Computed values

According to r²SCAN, the Ti2Ru(103) surface [#139] has a surface energy σ of 2.36 J/m2.
According to r²SCAN, Ca2Ir2ZnSn3 [#8] has a Sn 5p PDOS per atom integrated over occupied states of 3.1 and an E_F-referenced center of mass of the occupied Sn 5p partial DOS of -3.20 eV.
At the PBEsol level, CdZn2Te3 [#20] shows a min. optical phonon freq. at Γ (imag. as negative) of 37.78 cm⁻¹.
At the r²SCAN+U shifted to the HSE06 gap level, Rb3Co2PaO6 [#12] shows a long-wavelength refractive index of 1.92, an ε_∞ of 3.70, a n(589 nm) of 1.96, a Δn(λ → ∞) of 0.079, a birefringence at a wavelength of 589 nm of 0.088 and an Abbe no. of 35.
According to r²SCAN+rVV10, C16H7CuN9 [#2] has an elastic stiffness constant C24 of 0.7 GPa, an elastic stiffness constant C25 of 4.4 GPa, an elastic stiffness constant C26 of -2.3 GPa, an elastic stiffness constant C34 of 4.3 GPa, an elastic stiffness constant C35 of 13.0 GPa and an elastic stiffness constant C36 of 0.3 GPa.
According to r²SCAN shifted to the HSE06 gap, MgSn2O2(PO4)2 [Fdd2] has a long-wavelength refractive index of 1.70, an ε_∞ of 2.89, a n(589 nm) of 1.72, a Δn(λ → ∞) of 0.021, a birefringence at a wavelength of 589 nm of 0.022 and an Abbe no. of 53.
At the r²SCAN level, SiO2 [Pmmn] shows a nearest-neighbour Si–O distance of 1.60 Å.
According to MVS, Hf8Ta [#139] has a DOS within ~0.2 eV of E_F of 1.118 states/eV per atom.